Simulation summary

When amorphous SiO2/largely crystalline HfO2 with an oxide layer of 75% Li and 25% Sc is calculated with r²SCAN with HSE06's opening (remark: a learned potential made the glass), the computed bandgap (slab calculation) is 5.054 eV.
We ran r²SCAN with HSE06's opening on amorphous SiO2/largely crystalline HfO2 with an oxide layer whose cations are 50% Al and 50% Ge (remark: a learned potential made the glass) and found that its computed bandgap (slab calculation) is 4.803 eV.
When amorphous SiO2/largely crystalline HfO2 with an oxide layer whose cations are 75% Ti and 25% V is calculated with r²SCAN with HSE06's opening (remark: a learned potential made the glass), the computed bandgap (slab calculation) is 3.489 eV.
When the amorphous-SiO2/mostly crystalline HfO2 interface with a layer of actinium oxide is calculated with r²SCAN with HSE06's opening (remark: a learned potential made the glass), the computed bandgap (slab calculation) is 4.706 eV.